Si on Al's site next to interstitial O in alpha-Al2O3 (space group R-3c) was studied in HSE06 (remark: the host may rearrange around O_i(+2)), where its complex binding energy for EF at the VBM (positive means attraction) equals -0.28 eV.
Within r²SCAN, MgMn3Ru3As4 (space group P-6m2) is found to have a shortest Ru–As bond length of 2.43 Å, a shortest Mn–As bond length of 2.57 Å and a shortest Mg–As bond length of 2.87 Å.
Within HSE06, rhombohedral CdSr3C4N8 (space group R-3m) (remark: doubtful: it includes the strain energy of another functional's geometry) is found to have a CdCN2–SrCN2 mixing energy (R-3m endmembers as reference) of 17.62 meV atom⁻¹.
Within r²SCAN with HSE06 band edges, a samarium substitutional on yttrium (SmY) in monoclinic Al3YN4 (space group Cm) is found to have a luminescence band width at 300 K for capture of an electron by the defect with charge +1 of 0.56 eV.
hexagonal Ti2Zr3Ge3 (space group P63/mcm) was studied in r²SCAN, where its unscreened free-carrier plasma energy ħω_p equals 2.54 eV, its minimum unscreened ħω_p over polarizations equals 2.26 eV, its energy of the lowest plasmon mode equals 18.00 eV, its solar absorptance αs (opaque) equals 48 %, its luminous transmittance of a 10 nm thick film equals 19 % and its spectral width of the hyperbolic regime equals 0.00 eV.
trigonal Sr3Se2S (space group P-3m1) was studied in r²SCAN+rVV10, where its root-mean-square displacement of Sr along one axis at 0 K equals 0.043 Å, its root-mean-square displacement of Se along one axis at 0 K equals 0.044 Å and its root-mean-square displacement of S along one axis at 0 K equals 0.054 Å.
Within r²SCAN, Cu3Au-type Pt3Ti (at a temperature of 300 K) (remark: metallic, and in good metals electrons carry most of the heat; the lattice part leaves out scattering by electrons, so may be too high) is found to have an electron thermal conductivity ke at 300 K (WF law) of 51 W/m-K, a lattice thermal conductivity κL of 6.1 W/m-K, a κ_lat without phonon-isotope scattering of 6.1 W/m-K, a phonon thermal conductivity κph in grains of size 100 nm of 4.8 W/m-K, a lattice thermal diffusivity of 2.3 mm²/s, a ρc_v of 2.64 MJ/(m³ K) and an anharmonic phonon linewidth as a percentage of phonon frequency (weighted by heat capacity) of 1.4.
Within r²SCAN+U, SrFeCmRuO6 (space group Pc) is found to have a cell volume per atom of 12.0 A^3/atom.